Simulation summary

compound & space group & system & method & remark & net moment [μB per atom] \\
\hline
Ti$_2$WO$_7$ & P2$_1$ & - & r2SCAN+rVV10 & - & 0.00 \\
AgIrF$_7$ & Pnma & - & r²SCAN & - & 0.00 \\
FePtNiCu & I$\bar{4}$m2 & - & LDA & - & 0.95 \\
Ba$_{12}$Sr$_4$MnTi$_{15}$O$_{48}$ & Cm & - & r2SCANh & the magnetic order is undecided & 0.04 \\
MnZn$_3$Te$_2$Se$_2$ & Cmm2 & - & PBEsol & not the ground state & 0.62 \\
Sc$_6$Hf$_2$Zr & P$\bar{6}$m2 & - & r²SCAN & - & 0.30 \\
MoCoB$_2$ & Pnma & - & r²SCAN & the magnetic order is undecided & 0.00 \\
CrRh$_9$Pt$_2$ & P4/mmm & - & r²SCAN & - & 0.05 \\
BaCuInS3 & Cmcm & - & r²SCAN & - & 0.00 \\
LaV$_2$Ag & Pmma & - & r²SCAN & - & 0.06 \\
VMnB$_2$ & Amm2 & - & r²SCAN & - & 0.53 \\
Pt$_4$NiAl$_2$Co$_3$ & Amm2 & - & PBEsol & - & 0.55 \\
HfMo6S14I4Br2Cl6 & C2/m & - & r2SCAN+rVV10 & - & 0.00 \\
L12 ThRh$_3$ & - & - & LAK & - & 0.00 \\
GdY$_3$Al$_4$O$_{12}$ & Pm & on the lattice of GdY3Sc4O12 & r²SCAN & - & 0.35 \\
NiCl$_6$F$_2$ & C2/m & - & r2SCAN+U+rVV10 & - & 0.20 \\